Within HSE06 hybrid DFT, NiAs-type MgSe [P63/mmc] is found to have a computed band-gap energy of 3.35 eV. Experiment gives MgSe (zinc blende, F-43m) a band gap of 4.05 eV (300 K).

Within HSE06 hybrid DFT, BaTeO4 [P21/c] is found to have a computed band-gap energy of 4.23 eV.

Within r2SCAN meta-GGA, CaAg2AlS4 [I-42m] is found to have a computed band-gap energy of 0.00 eV.

Within HSE06 hybrid DFT, tetragonal Ag2BaO4 [I41/a] is found to have a computed band-gap energy of 2.47 eV.

The (001) surface of HfB [Cmcm] (6.4 Å film) was studied in HSE06 hybrid DFT, where its computed band-gap energy equals 0.00 eV. Measurements on bulk HfB (phase not stated) find a band gap of 0 eV (a metal, no gap).

tetragonal CaIr2NbV [I-4m2] was studied in r2SCAN meta-GGA, where its computed band-gap energy equals 0.00 eV.

The (010) surface of Ba2Mg2Ga [C2/c] (11.1 Å film) was studied in HSE06 hybrid DFT, where its computed band-gap energy equals 0.00 eV.

Rb3K5Br8 [R-3m] was studied in HSE06 hybrid DFT, where its computed band-gap energy equals 5.60 eV.